Calculated properties

Ca7Zr8Sn(BO3)16 (R-3) / PBE0 / cell volume V (hexagonal axes) 2755 Å³ / number of formula units Z 3